Calculated properties

Task: estimate the DFT-r2SCAN result for orthorhombic Zn1 Zr1 [Pnma].
Answer: Zr 4d projected DOS at the Fermi level (states/eV per Zr atom) 0.87 and Zn 3d projected DOS at the Fermi level (states/eV per Zn atom) 0.018

Task: estimate the PET-OMat-S (machine-learned potential) result for tetragonal Cu1 In2 Li1 Te4 [I-4].
Answer: cell volume per atom 32.4 Å^3/atom

Task: estimate the r2SCAN+U result for monoclinic As7 Ba8 Cu3 Na1 O32 S1 [Pm].
Answer: shear elastic modulus 20 GPa and Young's modulus of elasticity 52 GPa

Q: What does r2SCAN+U give for tetragonal Cu1 F6 Zn2 [P42/mnm]?
A: The zz component of the Cu electric-field-gradient tensor in its principal axis system is 30.4 ×10²¹ V/m², the electric field gradient asymmetry η at the copper nucleus is 0.20, the magnitude of e²qQ/h at the Cu site is 162 MHz, the highest ν_NQR(Cu) is 81.5 MHz, the zz component of the Zn electric-field-gradient tensor in its principal axis system is -3.84 ×10²¹ V/m² and the electric field gradient asymmetry η at the zinc nucleus is 0.75.

Q: What does DFT-r2SCAN give for BiZrTaO6 [P-31c]?
A: The average electron effective mass is 0.85 m0.

Task: estimate the DFT-r2SCAN result for rhombohedral Ni2 Sn1 Sr1 [R-3m].
Answer: intraband plasma frequency 5.02 eV, root-mean-square Fermi velocity 6.13 ×10⁵ m/s, electrical resistivity times electron MFP 12.5 ×10⁻¹⁶ Ω m², ω_p,min 2.15 eV, Drude plasma energy (maximum over directions) 5.96 eV and resistivity × MFP along the best axis 9.03 ×10⁻¹⁶ Ω m²

Task: estimate the TM result for orthorhombic Hf4 Sc1 Ti1 [Amm2] (-1.2% biaxial strain in the (100) plane).
Answer: D(E) averaged from about 0.2 eV below to about 0.2 eV above E_F 0.723 states/eV per atom, strain energy E_s 4.359 meV per atom and mean in-plane stress σ_∥ (positive = tensile) -2.537 GPa

Task: estimate the MACE-MPA-0 (machine-learned potential) result for tetragonal Pt1 V8 [I4/mmm].
Answer: lowest optical phonon frequency at Γ (imaginary shown as negative) 110.5 cm⁻¹

Q: What does DFT-HSE06 give for tetragonal Fe4 Ga1 Ge1 Ir2 [P-4m2]?
A: The ΔE_f is -0.33 eV per atom.

Task: estimate the DFT-r2SCAN result for K3NiO2 [P41212] (remark: has imaginary modes; without LO-TO splitting).
Answer: maximum zone-center phonon frequency (no LO-TO splitting) 677 cm⁻¹

Q: What does DFT-r2SCAN give for trigonal C4 Hf2 Mo1 Si1 [P3m1] (+2.25% uniaxial strain along [1-100], other dimensions held) (remark: without LO-TO splitting)?
A: The maximum zone-center phonon frequency (no LO-TO splitting) is 762 cm⁻¹.

Task: estimate the DFT-r2SCAN result for Ba3Au2Zn [P4/mmm].
Answer: zz component of the Zn electric-field-gradient tensor in its principal axis system 1.29 ×10²¹ V/m², electric field gradient asymmetry η at the zinc nucleus 0.00, magnitude of e²qQ/h at the Zn site 3.79 MHz and highest ν_NQR(Zn) 1.14 MHz

Q: What does r2SCAN shifted to the HSE06 gap give for cubic CsClO4 [F-43m]?
A: The optical absorption edge at 10 μm⁻¹ (direct transitions only) is 8.83 eV, the α at 589 nm (direct transitions only) is 0.00 per μm and the limiting efficiency of a 0.5-micrometre-thick solar cell based on the direct absorption spectrum is 0.0 %.

Q: What does self-consistent phonons (a learned potential corrected by r2SCAN, on DFT's structure as the potential relaxed it when warm) give for tetragonal Bi1 In2 Te1 [P4/mmm] (temperature: 300)?
A: The static frequency of the softest supercell mode at room temperature from SCPH with an r2SCAN-corrected MLIP is 20 cm⁻¹, the static ω of the softest cell-doubling phonon (T = 300 K, SCPH, r²SCAN-corrected ML potential) is 20 cm⁻¹, the static frequency of the lowest-lying zone-centre optic mode at room temperature by SCPH with an interatomic potential corrected to the r2SCAN level is 22 cm⁻¹, the anharmonicity measure σ including zero-point motion at room temperature from SCPH with an r2SCAN-corrected potential is 0.38, the mean atomic volume at room temperature by SCPH with an r²SCAN-corrected machine-learned force field is 31.02 Å^3/atom and the SCPH lattice vibrational free energy at room temperature (r2SCAN-corrected machine-learned force field) is -85.6 meV per atom.

Q: What does DFT-r2SCAN give for monoclinic As1 P1 Rh1 [P21/c]?
A: The root-mean-square displacement of rhodium atoms along a at 298 K is 0.053 Å, the √⟨u_b²⟩ of Rh at 298 K is 0.051 Å, the root-mean-square displacement of rhodium along the c axis at 298 K is 0.052 Å, the root-mean-square displacement of arsenic atoms along a at 298 K is 0.060 Å, the √⟨u_b²⟩ of As at 298 K is 0.058 Å and the root-mean-square displacement of arsenic along the c axis at 298 K is 0.061 Å.

Task: estimate the r2SCAN with HSE06 band edges result for an O-site vacancy in orthorhombic F2 La3 Nb1 O4 Se2 [Pnma] (site 4c at 0.28 0.25 0.4) (remark: further charges may be stable; By its imaginary polar vibration the perfect crystal would distort at 0 K, and these numbers are for the undistorted form).
Answer: ZPL (h⁺ capture at q = +1) 1.47 eV, d_FC (hole capture, initial charge state +1) 0.84 eV, mean phonon energy ħω for hole capture at q = +1 48 meV, HR factor S, lower limit (h⁺ capture, charge state +1) 17.5, classical activation energy for non-radiative capture of a hole by the defect with charge +1 0.12 eV and vertical emission energy for radiative hole capture by the +1 state 0.63 eV